DFT results

At the DFT-r2SCAN level, ScMn₂B₆ in Immm, #71 shows a spectral reflectance at 589 nm of 54.04 %, a refractive index at 589 nm of 2.865, an imaginary refractive index (589 nm) of 3.162, a refractive index at 193 nm of 1.963 and an imaginary refractive index (193 nm) of 1.980.
According to DFT-r2SCAN, CdPbSeTe in P4/nmm, #129 (at a pressure of 4 GPa) (remark: doubtful) has a spectral reflectance at 589 nm of 47.18 % and a refractive index at 589 nm of 4.114.
At the r²SCAN+D3(BJ) level, SnS₂ (stannic sulfide) in P6̄m2, #187 (in the unit cell of MoS₂) shows a spectral reflectance at 589 nm of 18.35 %, a refractive index at 589 nm of 2.486, an imaginary refractive index (589 nm) of 0.164, a refractive index at 193 nm of 3.071 and an imaginary refractive index (193 nm) of 2.336. In experiments on unstrained SnS2 (P-3m1), the refractive index is 2.85 (at 589 nm, middle principal value).
According to DFT-r2SCAN, Hf₃Mn₂Ag in P4/mmm, #123 (at a pressure of 10 GPa) has a spectral reflectance at 589 nm of 49.66 %, a refractive index at 589 nm of 3.724, an imaginary refractive index (589 nm) of 2.697, a refractive index at 193 nm of 1.763 and an imaginary refractive index (193 nm) of 2.426.